First-principles data

r2SCAN gives ErPO4 (I41/amd) a highest phonon at Γ with LO-TO splitting of 1188 cm⁻¹.
PBEsol on HSE06 bands + spin-orbit coupling predicts that Ge₂Si (P3̄m1, #164) ((0001)-plane biaxial strain: -1.5%) (remark: doubtful) has an electron mobility at 300 K (mean over directions) of 984.3 cm²/(V s), an electron mobility at 300 K (in the strained plane, on average) of 925.4 cm²/(V s), a hole mobility at 300 K (mean over directions) of 6984 cm²/(V s), a hole mobility at 300 K (in the strained plane, on average) of 9722 cm²/(V s) and a hole mobility at 300 K (normal to the strained plane) of 1508 cm²/(V s).